Computed values

We ran r2SCAN+rVV10 on KTlZrTe3 (P21/m) and found that its density-of-states mass of conduction electrons is 1.9 m₀, its effective conduction band density of states (300 K) is 6.5e+19 cm^-3, its spacing of the two lowest CBs is 0.09 eV, its effective mass of holes is 0.62 m₀, its mdh* is 1.5 m₀ and its valence band effective density of states Nv at 300 K is 4.6e+19 cm^-3. When GdCoGe3 (I4mm) is calculated with r2SCAN, the bulk modulus B is 108 GPa. When CoAl(110) on HfO2(111) (baddeleyite structure) is calculated with r2SCAN+rVV10 (remark: this method failed a lab check: a work of adhesion's change between two substrates), the work of interfacial separation per unit area is 1.40 J m⁻², the work of adhesion Wad (at most 2γ_metal) is 1.40 J m⁻² and the contact angle is 118 °. When monoclinic La2HfO5 (lanthanum hafnium oxide) (No. 14) is calculated with r2SCAN, the modulus of elasticity in shear is 72 GPa and the elastic modulus (E) is 187 GPa. When post-perovskite CaPtO3 is calculated with r2SCAN + spin-orbit coupling, the Seebeck coefficient at zero doping and 900 K with 1/τ(E) ∝ DOS(E) is -624 μV/K. When monoclinic HgIn5Br6 (mercury indium bromide) (No. 12) is calculated with r2SCAN+rVV10 shifted to the HSE06 gap, the calculated absorption onset relative to the band gap is 0.07 eV, the direct absorption onset at α = 10 μm⁻¹ is 0.67 eV, the direct absorption coefficient at 589 nm is 4.1 per μm and the η_max of an ideal 0.5 μm thick solar cell (direct transitions only) is 15.2 %. We ran r2SCAN+D3(BJ) on a P-on-Al substitution (P_{Al}) in orthorhombic Al2O3 (aluminum oxide) (No. 60) (site fraction 1/16) and found that its substitutional energy is 6.7 eV. We ran optB88-vdW on trigonal PtSeTe (No. 156) and found that its heat of formation is -0.4 eV atom⁻¹.